SnIn2MgO6 in R3, No. 146; hybrid DFT (HSE06); theoretical smallest direct gap: 3.51 eV; theoretical electronic band gap Eg with SOC included: 3.45 eV; theoretical direct band gap with SOC: 3.51 eV
stannite-type InZn2CuSe4; r2SCAN+SOC (remark: The undoped crystal's own electrons and holes change the coefficient by 10 μV/K or more up to 10¹⁸ per cm³ at 600 K and up to 10¹⁹ at 900 K, and the second set's often at heavier doping and lower temperature too. Those values, of which some even have their sign reversed, hang on the gap, and on giving electrons and holes the same relaxation time. r2SCAN usually makes a gap too narrow. HSE06 gives these bands a gap of 1.37 eV); undoped a-axis Seebeck coefficient at 600 K: -428 μV/K; undoped a-axis Seebeck coefficient at 900 K: -280 μV/K; intrinsic Seebeck coefficient along the c axis at 600 K: -436 μV/K; intrinsic Seebeck coefficient along the c axis at 900 K: -283 μV/K
ruthenium monosilicide in Pnma, No. 62, on the lattice of PtSi; r2SCAN-L; density of electronic states g(E) within roughly 0.2 eV on either side of the Fermi level: 0.969 states/eV per atom
corundum (aluminum(III) oxide); MPB, on r2SCAN with the gap of HSE06; min. wavelength for anomalous dispersion (negative β2) in a waveguide: 486 nm
WSe2(0001) with a SrAg5(0001) overlayer; r2SCAN+rVV10 with HSE06 band edges (remark: this method failed a lab check: a barrier's change between two metals on one substrate); Schottky barrier to the conduction band: 0.36 eV; Schottky barrier to the valence band: 1.05 eV
Co2ZnCaF8 in Cmmm, No. 65; r2SCAN+U; energy above the convex hull: 37 meV/atom; density: 4.12 g/cm³
α-potassium yttrium double tungstate, n-type conduction; r2SCAN+SOC; max. power factor/τ (T = 300 K): 11 ×10¹⁰ W/(m K² s); max. power factor/τ (T = 600 K): 18 ×10¹⁰ W/(m K² s); max. power factor/τ (T = 900 K): 20 ×10¹⁰ W/(m K² s)
CuAgZn2 in P4/mmm, (001) surface, ending in half a plane of Ag over Zn; DFT (r2SCAN); direction-averaged surface stress (tensile positive): 0.6 N/m
ScSe2H in Pmn2_1, No. 31; r2SCAN+rVV10; unsigned quadrupole coupling constant (QCC) of H: 0.118 MHz; highest nuclear quadrupole resonance frequency of hydrogen: 0.088 MHz
ordered Cd0.8Zn0.2Te in R3m, No. 160, Te_i, in the growth that favours it most; r2SCAN+rVV10 with HSE06 band edges; E_form at the VBM (q = +2): 1.26 eV; E_form at the VBM (q = +1): 1.02 eV; E_form at the VBM (q = 0): 1.49 eV; E_form at the VBM (q = -2): 4.65 eV
Ta4Hf3N7 in C2/m, No. 12; DFT (r2SCAN); mean Ta-site bond distance (CN = 6): 2.266 Å
half-Heusler SnPdHf; DFT (r2SCAN); Kurtz–Perry effective second-harmonic generation coefficient dKP: 107 pm/V; largest second-harmonic generation d coefficient for all-parallel polarisations: 146 pm/V; refractive index n: 4.158; Miller's delta: 0.025 pm/V
LuCuO2 in P63/mmc, (10-10) surface, ending in CuO2 over 2 Lu; DFT (r2SCAN); surface energy per unit area: 0.94 J/m2
VPt2Au in P4/mmm; DFT (r2SCAN); compression modulus: 196 GPa
MoK3H8 in I-42m, No. 121; DFT (r2SCAN); electron density-of-states effective mass: 3.5 m_e; conduction-band effective DOS at 300 K: 1.7e+20 cm⁻³; gap to the next-higher conduction band in the same spin channel: 1.61 eV; effective mass of a hole (m*h): 36 m_e; DOS effective mass m*_DOS (holes): 17 m_e; effective density of states in the valence band at 300 K: 1.7e+21 cm⁻³
In2Po5 in C2/m, No. 12; PET-MAD-S 1.6+D3(BJ) (machine-learned potential); heat of formation: -0.17 eV atom⁻¹